Calculated properties

Within r2SCAN, AgTaS3 [Cmcm] is found to have a mean phonon frequency of 215 cm-1, a Debye temperature of the mean phonon frequency of 413 K, a widest phonon gap of 0 cm-1, a zero point energy of 40.0 meV/atom and an isochoric specific heat at 298 K of 0.291 J/(g K).
Ba2TeS [P63/mmc] was studied in r2SCAN+rVV10, where its mean phonon frequency (Ba) equals 84 cm-1, its mean phonon frequency (Te) equals 85 cm-1 and its mean phonon frequency (S) equals 165 cm-1.
Within r2SCAN, AlAs is found to have a mean phonon frequency (Al) of 303 cm-1 and a mean phonon frequency (As) of 177 cm-1.
BaNi2Sn2O7 [I4/mmm] was studied in r2SCAN+U, where its mean phonon frequency (Ba) equals 103 cm-1, its mean phonon frequency (Ni) equals 225 cm-1, its mean phonon frequency (Sn) equals 219 cm-1 and its mean phonon frequency (O) equals 411 cm-1.